DFT results

DFT-r2SCAN run on fluorite protactinium(IV) oxide finished: cell volume V (Z = 4) = 160.7 Å³
DFT-r2SCAN run on manganese indium boride (Mn₁₂In₄B₃) (Im3̄m) finished: volume of the unit cell = 560.5 Å³, number of formula units Z = 2, volume per atom = 14.75 Å³
DFT-HSE06 run on BiBa₄AsO₈ (Cmmm) finished: volume of the conventional unit cell (Z = 2) = 465.6 Å³
DFT-r2SCAN run on disodium disulfide (Pm3̄m) finished: volume of the unit cell = 38.44 Å³, number of atoms in the cell = 2
DFT-PBE run on ordered Ga₀.₇₅Al₀.₂₅As (Pmm2) finished: unit-cell volume = 191.1 Å³, number of atoms in the cell = 8
DFT-r2SCAN run on Hf₂Cd intermetallic (I4/mmm) finished: volume of the conventional unit cell (Z = 2) = 129.6 Å³, volume per atom = 21.60 Å³
PET-OMAD-S (machine-learned potential) run on Zr₆AlSn intermetallic (P4/mmm) finished: volume of the unit cell (8 atoms) = 166.6 Å³
r2SCAN+rVV10 run on YbCs₂I₂Br₂ (Cmmm) finished: unit cell volume (14 atoms) = 590.2 Å³, volume per atom = 42.16 Å³
DFT-r2SCAN run on yttrium tantalum germanide (Y₂Ta₃Ge₄) (Pnma) finished: unit-cell volume = 671.4 Å³, number of formula units Z = 4
r2SCAN+rVV10 run on RbBr7 (Cm) finished: unit cell volume (Z = 2) = 575.4 Å³
r2SCAN+U run on BeTi2O3 (P-62m) finished: cell volume V = 58.56 Å³, number of atoms in the cell = 6
DFT-HSE06 run on HgAg₂SiS₂Te₂ (Fmm2) finished: unit cell volume = 880.4 Å³, number of formula units Z = 4
OFR2 run on kesterite-type CZGeSe finished: cell volume (Z = 2) = 341.4 Å³
MACE-MPA-0 (machine-learned potential) run on β-manganese monoboride finished: unit-cell volume = 63.77 Å³, number of formula units Z = 4
DFT-PBEsol run on FeGa4In (I4/mcm) finished: conventional cell volume = 409.3 Å³, number of formula units Z = 4
r2SCAN+rVV10 run on Sr₆Pd₂Cu intermetallic (C2/m) finished: conventional cell volume = 700.6 Å³, number of formula units Z = 2
r2SCAN+D3(BJ)-ATM+SOC run on SnCs₂BrCl₃I₂ (Fmm2) finished: cell volume V (Z = 4) = 1317 Å³
DFT-r2SCAN run on osmium thallium bromide (OsTlBr₆) (R3̄m) finished: cell volume (hexagonal axes, 24 atoms) = 772.3 Å³, volume per atom = 32.18 Å³
DFT-PBEsol run on ordered MnS₀.₅Se₀.₅ (C2/m) finished: cell volume (8 atoms) = 137.4 Å³
DFT-PBE run on BaCaNI (Pmm2) finished: unit cell volume (4 atoms) = 134.5 Å³
DFT-PBEsol run on LiGeNO (Pca21) finished: cell volume = 174.4 Å³, number of atoms in the cell = 16
optB86b-vdW run on B20 nickel monosilicide finished: volume of the conventional unit cell (8 atoms) = 91.34 Å³
DFT-r2SCAN run on SrAl2TiO6 (P4/mmm) finished: cell volume V = 98.13 Å³, number of atoms in the cell = 10, volume per atom = 9.813 Å³
PET-OMAD-S (machine-learned potential) run on magnesium silver lutetium boride (MgAgLuB₆) (Amm2) finished: cell volume V = 181.7 Å³, number of formula units Z = 2